Computed values

1. Mo₃HfC₂N₂ (P3̄m1, No. 164): DFT (PBEsol) theoretical density 10.23 g/cc, average nearest-neighbor distance ⟨dNN⟩ 2.179 angstrom, lattice parameter a 2.916 angstrom, unit-cell edge length c 11.43 angstrom, mean Hf-site bond distance (CN = 6) 2.328 angstrom
2. orthorhombic tungsten dioxide: DFT (r2SCAN) theoretical density 11.00 g/cc, cohesive energy 6.65 eV atom⁻¹; vs measured: WO2 (P21/c): density = 10.8 g/cm³; WO2 (monoclinic, P21/c): cohesive energy = 6.6854 eV per atom (0 K)
3. AlMn₆Ti₄Ge (R3̄m, No. 166): DFT (r2SCAN) theoretical density 5.93 g/cc, cohesive energy 4.04 eV atom⁻¹, Fermi-level density of states 0.68 per eV per atom
4. Mg(CH₅N₃)₆(BH₄)₂ (R3̄, No. 148): r²SCAN+rVV10 theoretical density 1.28 g/cc, energy above the convex hull of competing phases 128 meV per atom, cohesive energy 3.92 eV atom⁻¹
5. Sb₇Te (P3m1, No. 156): r²SCAN+rVV10 theoretical density 6.66 g/cc, energy above the convex hull of competing phases 97 meV per atom, cohesive energy 2.69 eV atom⁻¹, Fermi-level density of states 0.59 per eV per atom
6. BiAuCa (P6₃/mmc, No. 194): r²SCAN+rVV10 theoretical density 9.24 g/cc, energy above the convex hull of competing phases 89 meV per atom, cohesive energy 3.56 eV atom⁻¹, Fermi-level density of states 0.06 per eV per atom
7. Ti₄MgN₅ (I4/m, No. 87): DFT (PBEsol) theoretical density 5.08 g/cc, energy above the convex hull of competing phases -1 meV per atom, Fermi-level density of states 0.27 per eV per atom
8. Sr₂CuP₂O₈ (C2/m, No. 12): r²SCAN+U theoretical density 3.85 g/cc, energy above the convex hull of competing phases -9 meV per atom
9. cadmium tin arsenide (CdSnAs₂) (P3m1, No. 156): r²SCAN+rVV10 theoretical density 5.59 g/cc, energy above the convex hull of competing phases 83 meV per atom, cohesive energy 2.83 eV atom⁻¹, Fermi-level density of states 0.13 per eV per atom; vs measured: CdSnAs2 (chalcopyrite, I-42d): density = 5.72 g/cm³
10. amorphous Sb25As14Ge12S29.9Te19.1: a learned potential mass per unit volume 4.654 g/cc, atomic number density 33.523 atoms/nm³, average coordination number 2.767
11. Sc3C2 (P2/m): DFT (r2SCAN) theoretical density 3.31 g/cc, energy above the convex hull of competing phases 59 meV per atom, cohesive energy 6.03 eV atom⁻¹, Fermi-level density of states 0.20 per eV per atom
12. BaSrYNbO6 (F-43m): DFT (r2SCAN) theoretical density 5.63 g/cc, energy above the convex hull of competing phases 38 meV per atom, cohesive energy 6.50 eV atom⁻¹
13. In₂TiMg (P4/mmm, No. 123): r²SCAN+rVV10 theoretical density 6.25 g/cc, energy above the convex hull of competing phases -5 meV per atom, cohesive energy 3.23 eV atom⁻¹, Fermi-level density of states 0.23 per eV per atom
14. V₄La₃O₁₂ (I4/mmm, No. 139): DFT (r2SCAN) theoretical density 5.96 g/cc, energy above the convex hull of competing phases 47 meV per atom, cohesive energy 6.56 eV atom⁻¹, Fermi-level density of states 0.09 per eV per atom
15. AuCdSb (F-43m): DFT (r2SCAN) theoretical density 9.94 g/cc, energy above the convex hull of competing phases 11 meV per atom, cohesive energy 2.46 eV atom⁻¹, Fermi-level density of states 0.25 per eV per atom
16. Al₄AuPt₄Rh₂Y (I4/mmm, No. 139): DFT (r2SCAN) theoretical density 12.58 g/cc, cohesive energy 5.71 eV atom⁻¹, Fermi-level density of states 0.232 per eV per atom